First-principles data

Task: estimate the GGA-PBE result for cubic perovskite YbCsF₃.
Answer: conventional cell volume (Z = 1) 101.8 Å³

Q: What does MACE-MPA-0 (machine-learned potential) give for K2NiF4-type Ca2GeO4 [I4/mmm]?
A: The conventional cell volume is 169.8 Å³ and the number of formula units Z is 2.

Task: estimate the PET-OMAD-S (machine-learned potential) result for orthorhombic SnPbHg₂S₄ [Cmmm].
Answer: conventional cell volume (16 atoms) 355.9 Å³

Task: estimate the MACE-MPA-0 (machine-learned potential) result for orthorhombic PtNi₅Si₃ [Amm2] (remark: doubtful: it relaxed to a cell whose proportions differ from the given one's by over 8%).
Answer: conventional cell volume 215.5 Å³ and number of atoms in the cell 18

Q: What does PBE+D3(BJ) give for trigonal Hf₂SeTe₃ [P3m1]?
A: The conventional cell volume is 167.2 Å³ and the number of formula units Z is 1.

Task: estimate the r2SCAN meta-GGA result for tetragonal Np₂SrRb₂O₇ [I4/mmm].
Answer: conventional cell volume 421.7 Å³ and number of formula units Z 2

Task: estimate the revPBE result for InGaS3 [R3c].
Answer: conventional cell volume (hexagonal axes) 647.7 Å³ and number of atoms in the cell 30

Q: What does GFN1-xTB (tight binding) give for orthorhombic Ga₄P₃N [Amm2]?
A: The conventional cell volume is 324.4 Å³ and the number of atoms in the cell is 16.

Task: estimate the GGA-PBEsol result for monoclinic NiTi₂P [P2₁/m].
Answer: conventional cell volume (8 atoms) 108.7 Å³

Q: What does SevenNet-0 (machine-learned potential) give for cubic AlCr₆Ge [Pm-3]?
A: The conventional cell volume is 97.20 Å³ and the number of atoms in the cell is 8.

Q: What does optB88-vdW give for rhombohedral Ta₅C₂Ge₂Sn [R3m]?
A: The conventional cell volume (hexagonal axes) is 548.8 Å³ and the number of formula units Z is 3.

Q: What does r2SCAN+rVV10 give for orthorhombic Sb₄Te₂SeS₃ [Pmc2₁]?
A: The conventional cell volume is 551.0 Å³, the number of atoms in the cell is 20 and the volume per atom is 27.55 Å³.